compound, symmetry, system, theory, remark, result
(010)-oriented orthorhombic Ta2NbP surface, "Cmcm, No. 63", 4.8 Å film, mBEEF, -, "near-Fermi-level density of states (DOS, window half-width ≈ 0.2 eV) 1.060 states/eV per atom"
monoclinic NiIn2PuO8, "C2/m, No. 12", -, r2SCAN+U shifted to the HSE06 gap, -, "theoretical offset of the absorption onset above the band gap 0.45 eV; E_onset (direct absorption, α = 10/μm) 2.29 eV; direct absorption coefficient at 589 nm 0.42 per μm; ideal solar conversion efficiency of a 0.5 micron thick PV cell without phonon-assisted absorption 17.0 %"
tetragonal VNi15Si4, "P4/mmm, No. 123", -, DFT-r2SCAN, -, ΔEf -0.39 eV atom⁻¹
(30-1)-oriented monoclinic AlBO3 surface, "C2/c, No. 15", -, DFT-r2SCAN, -, surface energy γ 1.26 J/m2
orthorhombic RuSi, "Immm, No. 71", -, DFT-r2SCAN, -, volume 13.3 Å³/atom
tetragonal CaTaWO6, "P4_2nm, No. 102", -, r2SCAN+U, -, 5d-projected electron count per Ta site in the occupied bands 2.3; occupied Ta 5d band centre relative to the VBM -5.22 eV; 5d-projected electron count per W site in the occupied bands 3.2; occupied W 5d band centre relative to the VBM -4.80 eV; 2p-projected electron count per O site in the occupied bands 5.0; occupied O 2p band centre relative to the VBM -3.97 eV
rhombohedral InCr3VTe8, "R3m, No. 160", -, r2SCAN+rVV10, -, log-log slope of magnetic moment versus volume 0.56; incompressibility K 42.5 GPa
tetragonal Ti4IrPd, "P4/mmm, No. 123", -, DFT-HSE06, -, lowest Γ-point phonon frequency excluding acoustic modes (imaginary reported as negative) 93.39 cm⁻¹
orthorhombic La3Sn5, "Cmcm, No. 63", -, DFT-r2SCAN, -, "CIELAB lightness 79; color coordinate a* 0.00; CIELAB b* 2; CIE 1976 a,b chroma 2"
orthorhombic C7H7IO, "Pca2_1, No. 29", -, r2SCAN+rVV10, -, 2p-projected electron count per C site in the occupied bands 2.8; occupied C 2p band centre relative to the VBM -5.09 eV; 1s-projected electron count per H site in the occupied bands 0.7; occupied H 1s band centre relative to the VBM -5.85 eV; 2p-projected electron count per O site in the occupied bands 4.2; occupied O 2p band centre relative to the VBM -4.81 eV
HfAs2, Pnma, -, r2SCAN + spin-orbit coupling, "The undoped crystal's own electrons and holes change the coefficient by 10 μV/K or more up to 10²⁰ per cm³ at 300 K, up to 10²⁰ at 600 K and up to 10²¹ at 900 K, and the second set's often at heavier doping and lower temperature too. Those values, of which some even have their sign reversed, hang on the overlap, and on giving electrons and holes the same relaxation time. r2SCAN can close a real gap", ratio of electrical conductivity to relaxation time at 300 K without doping 46 ×10¹⁸ per Ω m s; ratio of electrical conductivity to relaxation time at 600 K without doping 50 ×10¹⁸ per Ω m s; ratio of electrical conductivity to relaxation time at 900 K without doping 56 ×10¹⁸ per Ω m s
Pt3Cu8, C2/m, -, DFT-r2SCAN, -, "CIELAB lightness 83; color coordinate a* 1; CIELAB b* 5; CIE 1976 a,b chroma 5"
bixbyite Y2O3, -, "migration of the H interstitial, singly positive", CCSD(T) embedded in RPA+, this method missed its lab check, migration energy for three-dimensional diffusion 1.02 eV
VFePd2, P4/mmm, -, DFT-r2SCAN, -, log-log slope of magnetic moment versus volume 0.77; incompressibility K 172 GPa
orthorhombic VGe2, "Fddd, No. 70", -, DFT-r2SCAN, -, mean atoms-in-molecules (AIM) basin volume for V 10.4 Å3; mean atoms-in-molecules (AIM) basin volume for Ge 18.3 Å3
Ruddlesden-Popper Sr2SnO4, "I4/mmm, No. 139", Sn_Sr center, r2SCAN with HSE06 band edges, further charges may be stable, (2+/0) CTL above the VBM 2.24 eV; (2+/0) CTL below the CBM 2.27 eV
Cs3Fe2Cl9, P-3m1, -, r2SCAN+U+rVV10, -, net spin moment 0.00 Bohr magnetons per atom
orthorhombic MnFeO(PO4), "Pnma, No. 62", -, DFT-r2SCAN, -, G-modulus 41 GPa; modulus of elasticity 112 GPa
tetragonal VPt8, "I4/mmm, No. 139", -, DFT-r2SCAN, -, real part of the dielectric constant at a wavelength of 633 nm -27; imaginary part of the dielectric constant at a wavelength of 633 nm 32
trigonal Rb3BiPa2O9, "P-3m1, No. 164", -, DFT-r2SCAN, -, mean atoms-in-molecules (AIM) basin volume for Rb 22.0 Å3; mean atoms-in-molecules (AIM) basin volume for Bi 12.9 Å3; mean atoms-in-molecules (AIM) basin volume for Pa 15.5 Å3; mean atoms-in-molecules (AIM) basin volume for O 14.7 Å3
TiRuSi, Pnma, -, DFT-r2SCAN, -, average Bader charge of Ti 1.47 e; average Bader charge of Ru -1.39 e; average Bader charge of Si -0.09 e
tetragonal BaCu3O4, "P4/mmm, No. 123", -, r2SCAN+U, the magnetic order is undecided, highest magnetic moment on any atom 0.67 μ_B; saturation magnetic polarisation Js 0.00 T; energetic preference for ferromagnetism over the lowest-lying alternative ordering -112 meV per magnetic atom
Zn(0001)/lithium niobate-type LiTaO3(10−10) interface, -, -, r2SCAN+rVV10, this method failed a lab check: a work of adhesion's change between two substrates, ideal work of separation (W_sep) 0.38 J/m2; adhesion energy Wad (capped at twice the metal's surface energy) 0.38 J/m2; contact angle θ 110 °
monoclinic ZnMnSi2O6, "C2/c, No. 15", at 600 K, r2SCAN+U, -, median vg of heat-carrying phonons along the κ_max direction 2.7 km s⁻¹; κ-weighted median phonon lifetime for transport along the most conductive direction 1.4 ps
orthorhombic LuCr4Si2, "Pnnm, No. 58", "double counting: fixed, bands: r2scan, kelvin: 600", "r2SCAN+DMFT at 600 K with a fixed double counting, paramagnetic", -, energy gap from paramagnetic DMFT 0.0 eV; mass enhancement m*/m from DFT+DMFT 1.35; electronic specific heat coefficient γ per formula unit from dynamical mean-field theory 24.2 mJ/(mol K²); largest dynamically screened local magnetic moment along a single axis in the paramagnetic phase (DMFT) 0.36 μ_B; largest equal-time local moment ⟨m_z²⟩^(1/2) from dynamical mean-field theory (DMFT) 2.02 μ_B
rhombohedral Tl2SrMgCl6, "R-3, No. 148", -, r2SCAN+rVV10, -, mean atoms-in-molecules (AIM) basin volume for Tl 32.8 Å3; mean atoms-in-molecules (AIM) basin volume for Sr 18.3 Å3; mean atoms-in-molecules (AIM) basin volume for Mg 5.4 Å3; mean atoms-in-molecules (AIM) basin volume for Cl 31.9 Å3
(201)-oriented cubic BeS2 surface, "Pa-3, No. 205", -, DFT-r2SCAN, -, surface energy γ 0.20 J/m2
La3SnSi, Cmmm, (311) surface, DFT-r2SCAN, -, work function Φ 2.97 eV
tetragonal AuAg2S2, "I4/mmm, No. 139", -, PET-OMat-S (machine-learned potential), -, volume 21.6 Å³/atom
trigonal Th2CH2, "P-3m1, No. 164", -, DFT-r2SCAN, -, volume 15.9 Å³/atom
rhombohedral In3GaP2Sb2, "R3m, No. 160", +1.2% biaxial strain in the (0001) plane, DFT-r2SCAN, -, lowest Γ-point phonon frequency excluding acoustic modes (imaginary reported as negative) 32.53 cm⁻¹
monoclinic Cu2In2STeSe2, "C2, No. 5", -, MS1, -, formation energy referenced to the C2 phases of Cu2In2SSe3 and Cu2In2STe3 5.375 meV atom⁻¹